First-principles data

Formula & Space group & Theory & Separation between the STH level and the top of the valence band [eV] & Self-trapping energy for holes [eV] \\
\hline
NaScB$_{2}$O$_{5}$ & P2$_{1}$/c, no. 14 & r²SCAN & 2.46 & 1.10 \\
YBiO$_{2}$Br$_{2}$ & P2$_{1}$/m, no. 11 & r²SCAN+rVV10 & 1.25 & 0.26 \\